First-principles data

| crystal | symmetry | functional | result |
|---|---|---|---|
| Ta5Fe | P4/mmm | PBEsol | cell volume V 98.38 Å³; number of atoms in the cell 6 |
| LaY5Sc2O12 | P1 | r2SCAN | cell volume V 289.7 Å³; number of formula units Z 1; volume per atom 14.48 Å³ |
| VHfCN | R3m | MACE-MPA-0 (machine-learned potential) | cell volume V (hexagonal axes) 126.5 Å³; number of atoms in the cell 12 |
| Bi2Sb2Se3Te2S | Cm | PET-MAD-S 1.6+D3(BJ) (machine-learned potential) | cell volume V (20 atoms) 595.9 Å³ |